formula	space group	method	result
Sc6Co2Au	#71	r2SCAN	energy above the convex hull 43 meV/atom; atomization energy per atom 4.44 eV atom⁻¹; DOS at EF 0.84 per eV per atom; γ_band 17.82 mJ/(mol K²); density 5.56 g cm⁻³; ΔEf with SOC -0.340 eV atom⁻¹
Nb4MnRu5	#12	r2SCAN	energy above the convex hull 95 meV/atom; atomization energy per atom 6.26 eV atom⁻¹; DOS at EF 0.69 per eV per atom; γ_band 16.3 mJ/(mol K²); density 10.05 g cm⁻³
Bi8Se3	#166	r2SCAN+rVV10	energy above the convex hull 7 meV/atom; atomization energy per atom 2.78 eV atom⁻¹; DOS at EF 0.06 per eV per atom; γ_band 1.5 mJ/(mol K²); density 8.91 g cm⁻³; ΔEf with SOC -0.161 eV atom⁻¹
NiPt2Au	#99	r2SCAN	energy above the convex hull 83 meV/atom; atomization energy per atom 4.87 eV atom⁻¹; DOS at EF 0.76 per eV per atom; γ_band 7.16 mJ/(mol K²); density 18.22 g cm⁻³; ΔEf with SOC -0.011 eV atom⁻¹
Mg7Au	Fm-3m	r2SCAN	energy above the convex hull 103 meV/atom; atomization energy per atom 2.04 eV atom⁻¹; DOS at EF 0.45 per eV per atom; γ_band 8.48 mJ/(mol K²); density 3.68 g cm⁻³; ΔEf with SOC -0.116 eV atom⁻¹
Rh5Pd	#65	r2SCAN	energy above the convex hull 57 meV/atom; atomization energy per atom 5.16 eV atom⁻¹; DOS at EF 1.45 per eV per atom; γ_band 20.58 mJ/(mol K²); density 12.35 g cm⁻³
SrRhPtAl5	#44	r2SCAN	energy above the convex hull 40 meV/atom; atomization energy per atom 4.65 eV atom⁻¹; DOS at EF 0.40 per eV per atom; γ_band 7.52 mJ/(mol K²); density 5.73 g cm⁻³; ΔEf with SOC -0.792 eV atom⁻¹
Ti4Co8Ga3Ge	#166	r2SCAN	energy above the convex hull 10 meV/atom; atomization energy per atom 4.81 eV atom⁻¹; DOS at EF 0.32 per eV per atom; γ_band 12.2 mJ/(mol K²); density 8.00 g cm⁻³
Sc6AsP5	C2/m	r2SCAN	energy above the convex hull 3 meV/atom; atomization energy per atom 5.34 eV atom⁻¹; DOS at EF 0.11 per eV per atom; γ_band 3.0 mJ/(mol K²); density 3.62 g cm⁻³
SrPtZn2	#62	r2SCAN	energy above the convex hull 0.0 meV/atom; atomization energy per atom 3.24 eV atom⁻¹; DOS at EF 0.35 per eV per atom; γ_band 3.32 mJ/(mol K²); density 8.41 g cm⁻³; ΔEf with SOC -0.620 eV atom⁻¹
Ho4CoCd	#216	r2SCAN	energy above the convex hull 0.0 meV/atom; DOS at EF 0.77 per eV per atom; γ_band 10.80 mJ/(mol K²); density 9.46 g cm⁻³
SrRh4Ge6	#121	r2SCAN	energy above the convex hull 35 meV/atom; atomization energy per atom 4.81 eV atom⁻¹; DOS at EF 0.20 per eV per atom; γ_band 5.2 mJ/(mol K²); density 7.89 g cm⁻³
Ta3Si2	P4/mbm	r2SCAN	energy above the convex hull 44 meV/atom; atomization energy per atom 7.25 eV atom⁻¹; DOS at EF 0.57 per eV per atom; γ_band 6.75 mJ/(mol K²); density 12.74 g cm⁻³; ΔEf with SOC -0.614 eV atom⁻¹
AuSi	#12	r2SCAN	energy above the convex hull 0.0 meV/atom; atomization energy per atom 4.06 eV atom⁻¹; DOS at EF 0.08 per eV per atom; γ_band 0.38 mJ/(mol K²); density 9.93 g cm⁻³; ΔEf with SOC -0.038 eV atom⁻¹
AgAu7Al2	#139	r2SCAN	energy above the convex hull 8 meV/atom; atomization energy per atom 3.61 eV atom⁻¹; DOS at EF 0.29 per eV per atom; γ_band 6.7 mJ/(mol K²); density 14.19 g cm⁻³; ΔEf with SOC -0.217 eV atom⁻¹
Ba8PtAu2In	#10	r2SCAN	energy above the convex hull 60 meV/atom; atomization energy per atom 3.12 eV atom⁻¹; DOS at EF 0.86 per eV per atom; γ_band 24.2 mJ/(mol K²); density 4.98 g cm⁻³; ΔEf with SOC -0.504 eV atom⁻¹
Ag2BiSbTe4	#10	r2SCAN+rVV10	energy above the convex hull 16 meV/atom; atomization energy per atom 2.85 eV atom⁻¹; DOS at EF 0.13 per eV per atom; γ_band 2.40 mJ/(mol K²); density 7.71 g cm⁻³; ΔEf with SOC -0.112 eV atom⁻¹
Zr3PtC	#63	r2SCAN	energy above the convex hull 0.0 meV/atom; atomization energy per atom 7.02 eV atom⁻¹; DOS at EF 0.52 per eV per atom; γ_band 6.10 mJ/(mol K²); density 9.02 g cm⁻³; ΔEf with SOC -0.947 eV atom⁻¹
YPd8Ga4	I4/mmm	r2SCAN	energy above the convex hull 58 meV/atom; atomization energy per atom 4.41 eV atom⁻¹; DOS at EF 0.42 per eV per atom; γ_band 13.0 mJ/(mol K²); density 9.89 g cm⁻³
Hf5Al11	#99	r2SCAN	energy above the convex hull 73 meV/atom; atomization energy per atom 4.88 eV atom⁻¹; DOS at EF 0.32 per eV per atom; γ_band 12.0 mJ/(mol K²); density 7.13 g cm⁻³; ΔEf with SOC -0.420 eV atom⁻¹
MgAg2Al	#225	r2SCAN	energy above the convex hull 0.0 meV/atom; atomization energy per atom 2.92 eV atom⁻¹; DOS at EF 0.20 per eV per atom; γ_band 1.84 mJ/(mol K²); density 6.58 g cm⁻³
TiCoAs	#62	r2SCAN	energy above the convex hull 95 meV/atom; atomization energy per atom 4.86 eV atom⁻¹; DOS at EF 0.19 per eV per atom; γ_band 1.32 mJ/(mol K²); density 7.57 g cm⁻³
CaYSeS	R3m	r2SCAN	energy above the convex hull 50 meV/atom; atomization energy per atom 5.17 eV atom⁻¹; DOS at EF 0.36 per eV per atom; γ_band 3.36 mJ/(mol K²); density 4.28 g cm⁻³
Nb2NiGa3	#194	r2SCAN	energy above the convex hull 0.0 meV/atom; atomization energy per atom 4.82 eV atom⁻¹; DOS at EF 0.30 per eV per atom; γ_band 4.20 mJ/(mol K²); density 8.64 g cm⁻³